HgGaPaCl6 (space group P-31c, No. 163)
functional: r2SCAN+rVV10
calculated smallest same-k valence-to-conduction gap with SOC: 0.81 eV